Calculated properties

rhombohedral B<sub>2</sub>PSb in R3m (at 8 GPa) was studied in hybrid DFT (HSE06), where its calculated minimum direct energy gap equals 2.509 eV.
hexagonal TaIrNi in P6<sub>3</sub>/mmc was studied in DFT (r2SCAN), where its intrinsic resistivity at 300 K equals 24.2 micro-ohm cm.
rhombohedral In<sub>4</sub>GaSb<sub>5</sub> in R-3m was studied in PET-MAD-S 1.6 (machine-learned potential), where its elastic modulus C<sub>44</sub> equals 39.14 GPa, its Hill-averaged Poisson ratio equals 0.293, its isotropic aggregate V<sub>P</sub> equals 3.492 km s⁻¹, its polycrystalline shear wave velocity equals 1.890 km s⁻¹ and its elastic Debye temperature θ<sub>D</sub> equals 208.9 K.
orthorhombic Nb<sub>5</sub>NiRu<sub>6</sub> in Immm was studied in DFT (r2SCAN), where its intraband plasma frequency equals 2.60 eV, its v<sub>F</sub>,rms equals 2.43 ×10⁵ m/s, its electrical resistivity times electron MFP equals 19.7 ×10⁻¹⁶ Ω m², its plasma frequency along the direction where it is lowest equals 2.28 eV, its maximum plasma frequency equals 2.82 eV and its resistivity scaling figure of merit ρλ for the best axis equals 14.3 ×10⁻¹⁶ Ω m².
TiPt8 on GaAs(110) was studied in r2SCAN with HSE06 band edges (remark: this method failed its lab check), where its electron Schottky barrier equals 0.56 eV and its hole Schottky barrier equals 0.66 eV.
tetragonal Ta<sub>4</sub>CoW<sub>5</sub> in P4/mmm was studied in hybrid DFT (HSE06), where its DOS within ~0.2 eV of E<sub>F</sub> equals 0.445 states/eV per atom, its spin polarisation in the vicinity of the Fermi level equals 4.68 % and its maximum site-projected spin moment equals 2.054 μ_B.
Within DFT (r2SCAN), orthorhombic Y<sub>3</sub>ScSn<sub>2</sub>C in Immm is found to have an average QTAIM charge of Y of 1.67 e, an average QTAIM charge of Sc of 1.57 e, an average QTAIM charge of Sn of -2.15 e and an average QTAIM charge of C of -2.29 e.
tetragonal Au<sub>2</sub>InTe<sub>4</sub> in I4<sub>1</sub>/amd was studied in r2SCAN+rVV10, where its DOS-weighted average of E − E<sub>F</sub> over occupied Te 5s states equals -11.61 eV, its number of electrons in occupied 5p states per Te atom equals 4.3 and its DOS-weighted average of E − E<sub>F</sub> over occupied Te 5p states equals -3.12 eV.